r2SCAN gives GaSiF5 (Immm) a Ga 4s orbital occupancy per atom of 1.9, a Ga 4s-band center vs. VBM (occupied states) of -1.23 eV, a Ga 4p orbital occupancy per atom of 0.4, a Ga 4p-band center vs. VBM (occupied states) of -4.46 eV, a Si 3p orbital occupancy per atom of 0.7 and a Si 3p-band center vs. VBM (occupied states) of -6.56 eV.
r²SCAN+rVV10 gives FrAmTe2 (R-3m) an Am 6d orbital occupancy per atom of 1.9, an Am 5f orbital occupancy per atom of 6.5, an occupied Am 5f band centre relative to EF of -0.70 eV, a Te 5s orbital occupancy per atom of 1.7, an occupied Te 5s band centre relative to EF of -10.25 eV and a Te 5p orbital occupancy per atom of 4.6.
r2SCAN predicts that aluminium cyclohexaphosphate (AlP3O9) has an Al 3p orbital occupancy per atom of 0.7, an Al 3p-band center vs. VBM (occupied states) of -5.21 eV, a P 3p orbital occupancy per atom of 1.1, a P 3p-band center vs. VBM (occupied states) of -5.64 eV, an O 2p orbital occupancy per atom of 5.0 and an O 2p-band center vs. VBM (occupied states) of -2.85 eV.
r2SCAN predicts that Hf2TiAlC (P4/mmm) has a C 2p orbital occupancy per atom of 3.4 and an occupied C 2p band centre relative to EF of -3.87 eV.
r²SCAN+U predicts that Li4AlCr3O8 (P2/m) has an Al 3p orbital occupancy per atom of 0.6, an Al 3p-band center vs. VBM (occupied states) of -4.94 eV, a Cr 3d orbital occupancy per atom of 4.1, a Cr 3d-band center vs. VBM (occupied states) of -2.24 eV, an O 2p orbital occupancy per atom of 5.1 and an O 2p-band center vs. VBM (occupied states) of -3.52 eV.
r2SCAN gives LaMg4Rh2 (P42/mnm) a La 5d orbital occupancy per atom of 2.4, an occupied La 5d band centre relative to EF of -2.30 eV, a La 4f orbital occupancy per atom of 0.2, an occupied La 4f band centre relative to EF of -1.65 eV, a Rh 4d orbital occupancy per atom of 8.8 and an occupied Rh 4d band centre relative to EF of -2.19 eV.
r²SCAN+rVV10 gives NbNi2S3 (P21/m) a Ni 3d orbital occupancy per atom of 8.8, an occupied Ni 3d band centre relative to EF of -2.02 eV, a Nb 4d orbital occupancy per atom of 4.2, an occupied Nb 4d band centre relative to EF of -3.61 eV, a S 3p orbital occupancy per atom of 4.5 and an occupied S 3p band centre relative to EF of -4.35 eV.
r2SCAN predicts that Co3Ga16 (Ccce) has a Co 3d orbital occupancy per atom of 8.0, an occupied Co 3d band centre relative to EF of -1.96 eV, a Ga 4s orbital occupancy per atom of 1.1, an occupied Ga 4s band centre relative to EF of -6.54 eV, a Ga 4p orbital occupancy per atom of 2.0 and an occupied Ga 4p band centre relative to EF of -4.41 eV.
r2SCAN gives K3Zn2HF6 (I4/mmm) a F 2p orbital occupancy per atom of 5.8 and a F 2p-band center vs. VBM (occupied states) of -3.33 eV.
r2SCAN gives YIr2GeSi (P4/nmm) an Y 4d orbital occupancy per atom of 2.0, an occupied Y 4d band centre relative to EF of -2.95 eV, an Ir 5d orbital occupancy per atom of 8.1, an occupied Ir 5d band centre relative to EF of -3.38 eV, a Ge 4s orbital occupancy per atom of 1.3 and an occupied Ge 4s band centre relative to EF of -9.65 eV.
r²SCAN+U gives CrSb(SeO3)4 (P21/c) a Cr 3d orbital occupancy per atom of 4.0, a Cr 3d-band center vs. VBM (occupied states) of -1.98 eV, a Sb 5s orbital occupancy per atom of 0.7, a Sb 5s-band center vs. VBM (occupied states) of -10.02 eV, a Sb 5p orbital occupancy per atom of 1.1 and a Sb 5p-band center vs. VBM (occupied states) of -6.35 eV.
r2SCAN gives BeGaAlSe4 (I-4) a Ga 4s orbital occupancy per atom of 1.0, a Ga 4s-band center vs. VBM (occupied states) of -6.77 eV, a Ga 4p orbital occupancy per atom of 1.7, an Al 3p orbital occupancy per atom of 1.6, a Se 4p orbital occupancy per atom of 4.5 and a Se 4p-band center vs. VBM (occupied states) of -2.33 eV.
r2SCAN gives Y3WAl3Ge2 (P-62m) a Ge 4s orbital occupancy per atom of 1.3, an occupied Ge 4s band centre relative to EF of -8.93 eV, a Ge 4p orbital occupancy per atom of 3.1 and an occupied Ge 4p band centre relative to EF of -2.78 eV.
r2SCAN gives Hf3Fe2Pd (P4/mmm) a Hf 5d orbital occupancy per atom of 3.1, an occupied Hf 5d band centre relative to EF of -2.47 eV, a Fe 3d orbital occupancy per atom of 6.9, an occupied Fe 3d band centre relative to EF of -1.73 eV, a Pd 4d orbital occupancy per atom of 9.2 and an occupied Pd 4d band centre relative to EF of -4.12 eV.
r2SCAN predicts that LaCuSn (P63/mmc) has a La 5d orbital occupancy per atom of 2.0, an occupied La 5d band centre relative to EF of -2.31 eV, a La 4f orbital occupancy per atom of 0.2, an occupied La 4f band centre relative to EF of -1.56 eV, a Cu 3d orbital occupancy per atom of 9.7 and an occupied Cu 3d band centre relative to EF of -3.09 eV.
r2SCAN predicts that LaY2Sn (Cmcm) has a La 5d orbital occupancy per atom of 2.0, an occupied La 5d band centre relative to EF of -1.41 eV, a La 4f orbital occupancy per atom of 0.1, an occupied La 4f band centre relative to EF of -1.17 eV, an Y 4d orbital occupancy per atom of 2.0 and an occupied Y 4d band centre relative to EF of -1.16 eV.